{"compound": "CaMgCoF6", "space_group": "P-31c", "method": "r²SCAN+U and HSE06", "ε(0)": 5.9}
{"compound": "CoPt2NiAl4", "space_group": "Pmmm", "method": "r2SCAN", "DOS near EF (about ±0.4 eV) [states/eV per atom]": 0.345, "spin polarisation of the electronic states near the Fermi level [%]": -6.12, "maximum site-projected spin moment [μ_B]": 1.149}